{"formula": "MoSTe", "case": "freestanding sheet, two layers, parallel, Te over S", "xc": "r²SCAN+D3(BJ)", "interlayer binding energy Eb of the two sheets [J/m²]": 0.297}